First-principles data

1. Al<sub>2</sub>Cu (Immm): DFT (PBEsol) (remark: without LO-TO splitting) top zone-centre optical mode 347 1/cm
2. defect pyrochlore KTaO<sub>3</sub>: DFT (r2SCAN) net spin moment 0.00 Bohr magnetons per atom